DFT results

BEEF-vdW gives platinum germanide (Pt4Ge) (Cmmm, #65) a conventional cell volume (Z = 2) of 168.1 Å³.
DFT-LDA predicts that Zn3Sb2 (trizinc diantimonide) (Pn-3m, #224) has a volume of the unit cell (Z = 2) of 237.2 Å³.
r²SCAN gives Y2Cu5Bi (R-3m) a cell volume (hexagonal axes, Z = 30) of 4572 Å³ and a volume per atom of 19.05 Å³.
vdW-DF2 predicts that YbIn3 (Pm-3m) has a unit cell volume (Z = 1) of 116.3 Å³.
GGA-PBEsol gives SbInTe2 (R-3m, #166) a cell volume (hexagonal axes) of 369.6 Å³, a number of atoms in the cell of 12 and a volume per atom of 30.80 Å³.
GGA-PBEsol gives barium tantalum niobium oxide (Ba5TaNb3O15) (P3m1, #156) a unit cell volume (24 atoms) of 337.7 Å³.
MACE-MPA-0 (machine-learned potential) gives Y2PbTe4 (C2/m) a unit-cell volume (Z = 2) of 519.7 Å³.
r²SCAN+rVV10 gives C22H24O4S2 (P-1, #2) a volume of the unit cell (Z = 1) of 498.2 Å³.